DFT results

Sc2S2Te (Immm) was studied in PBEsol, where its unit cell volume (10 atoms) equals 240.6 Å³.
usovite-type Cr2CuCaBa2F14 was studied in r2SCAN+U, where its volume of the conventional unit cell equals 1079 Å³ and its number of atoms in the cell equals 80.
Within r2SCAN+D3(BJ), C5H5N3S (P-1) is found to have a volume of the conventional unit cell (Z = 2) of 291.7 Å³.
Within PBEsol, wurtzite HgTe is found to have a cell volume of 138.5 Å³ and a number of atoms in the cell of 4.
Within r²SCAN, Ta2AgAl (I4/mmm) is found to have a unit-cell volume of 135.4 Å³ and a number of atoms in the cell of 8.
Within r²SCAN, Mo4W2TaNb (P4/mmm) is found to have a unit cell volume of 129.4 Å³ and a number of atoms in the cell of 8.
Within r2SCAN+U, Cs4PuBr6 (Cmce) is found to have a volume of the conventional unit cell of 1932 Å³, a number of atoms in the cell of 44 and a volume per atom of 43.90 Å³.
Within PET-MAD-S 1.6 (machine-learned potential), Cd4AuRh (P4/mmm) is found to have a unit cell volume (Z = 1) of 133.5 Å³.
Within LDA, PdNiCo2 (P4/nmm) is found to have a cell volume V of 89.39 Å³, a number of formula units Z of 2 and a volume per atom of 11.17 Å³.
AlSiTe3 (P-31m) was studied in vdW-DF3-opt2, where its unit cell volume equals 288.7 Å³ and its number of formula units Z equals 2.
Ga3PtMg (I4mm) was studied in vdW-DF2, where its cell volume V (Z = 2) equals 207.4 Å³.
Within PBEsol, Cu4RhNb (F-43m) is found to have a conventional cell volume (24 atoms) of 300.0 Å³.
Mg2AsSb3 (Cmc21) was studied in PBEsol, where its volume of the unit cell equals 767.3 Å³ and its number of formula units Z equals 4.
OsRuTi2 (Fm-3m) was studied in PBEsol, where its cell volume equals 227.7 Å³ and its number of formula units Z equals 4.
Within r2SCAN+rVV10, MgY2Te4 (R-3m) is found to have a cell volume (hexagonal axes, 21 atoms) of 674.1 Å³.
AlRbO2 (I-42d) was studied in r²SCAN, where its conventional cell volume (16 atoms) equals 247.7 Å³.
Mn2BaSb2 (I4/mmm) was studied in r2SCAN0, where its unit cell volume equals 293.2 Å³ and its number of formula units Z equals 2.
Within HSE06, BiInMg2 (P4/mmm) is found to have a unit cell volume (4 atoms) of 100.3 Å³.
Within r²SCAN, Zn3Ni2La4 (P2/m) is found to have a cell volume V of 210.6 Å³, a number of formula units Z of 1 and a volume per atom of 23.40 Å³.
Cd2AgZn (Pm) was studied in r²SCAN, where its cell volume V equals 73.60 Å³ and its number of atoms in the cell equals 4.
Within PBEsol, Sn2BiKO6 (Amm2) is found to have a unit cell volume of 273.7 Å³ and a number of formula units Z of 2.
GeSi11 (C2) was studied in r²SCAN, where its conventional cell volume equals 487.3 Å³ and its number of formula units Z equals 2.
Within LDA, Cu2STe (I-42d) is found to have a unit-cell volume of 320.6 Å³, a number of atoms in the cell of 16 and a volume per atom of 20.04 Å³.
Within r²SCAN, ThRaO3 (Pnma) is found to have a unit cell volume (Z = 4) of 378.8 Å³.
PtNi (Pm-3m) was studied in SevenNet-0 (machine-learned potential), where its unit cell volume equals 26.58 Å³ and its number of formula units Z equals 1.
Within r2SCAN+rVV10, NaBiTc2O6 (Pmn21) is found to have a unit-cell volume of 233.2 Å³, a number of atoms in the cell of 20 and a volume per atom of 11.66 Å³.
SiC (Imm2) was studied in PBEsol, where its unit cell volume equals 210.3 Å³ and its number of formula units Z equals 10.
Within r2SCAN0, PrPt (Pnma) is found to have a cell volume V (Z = 4) of 196.3 Å³.
Mg3Zn2Se5 (I-4m2) was studied in LDA, where its unit-cell volume equals 484.0 Å³, its number of formula units Z equals 2 and its volume per atom equals 24.20 Å³.
Within r²SCAN, Co3B (Pnma) is found to have a unit-cell volume (16 atoms) of 147.7 Å³ and a volume per atom of 9.230 Å³.
K5Mo4SbO16 (P-1) was studied in r²SCAN, where its conventional cell volume equals 864.2 Å³ and its number of formula units Z equals 2.
Within HISS, Pt4FePd3 (P4/mmm) (remark: doubtful) is found to have a volume of the unit cell of 119.0 Å³ and a number of formula units Z of 1.